Simulation summary

| compound | symmetry | functional | volume of the unit cell [Å³] | number of formula units Z | volume per atom [Å³] |
|---|---|---|---|---|---|
| Nb2WMoSe8 | Pmm2, No. 25 | GFN1-xTB (tight binding) | 222.6 | 1 | 18.55 |